Simulation summary

Compound  Space group  Case  Functional  Remark  Result
SrN6  Fddd, #70  -  r²SCAN  -  c_V(298 K) 0.689 J/g·K
Ce3AlTiS7  P63  -  r²SCAN  -  net magnetization 0.4 μB/atom
V3W  Fm-3m  (110) surface  r²SCAN  -  E_surf 2.8 J/m²
Au2AgSr4  Cm, #8  -  r²SCAN  -  bulk resistivity times mean free path along the axis where the product is largest 38.5 ×10⁻¹⁶ Ω m²
Y3SiC  Pm-3m, #221  -  GGA-PBEsol  -  mean atomic volume 21 Å^3/atom
Sn0.52Ga0.24Zn0.24O1.64 glass  -  -  r2SCAN+rVV10  a learned potential made the glass  mean Born effective charge of gallium 3.05 e; mean Born effective charge of oxygen -2.05 e; mean Born effective charge of tin 4.03 e; mean Born effective charge of zinc 2.24 e
GaAg2BSSe3  P1, #1  biaxially strained by -1% in the (001) plane  GGA-PBEsol  without LO-TO splitting  top zone-centre optical mode 605 cm⁻¹
Mn3CaGe2  P6_3/mmc, #194  -  r²SCAN  -  ε_2^inter(3 eV) 9.5; ε_2^inter(5 eV) 8.5
VLa3PbO8  Cmcm, #63  -  r²SCAN  -  effective electron mass in the c direction 1.8 m_0; m_e* along a 4.5 m_0; electron effective mass along [010] 30 m_0
ponomarevite (Cu4K4OCl10)  -  -  r2SCAN+U  -  net magnetization 0.0 μB/atom
hexagonal NbAu2(10-10) on top of hexagonal InN(10-10)  -  -  r2SCAN+rVV10  this method failed a lab check: work of separation  work of separation 3.03 J/m²
orthorhombic SnS  Pnma, #62  +3% (001) biaxial strain, out-of-plane dimension fixed  SCAN+rVV10  -  average in-plane stress (σ_xx + σ_yy)/2 (tensile > 0) 1.830 GPa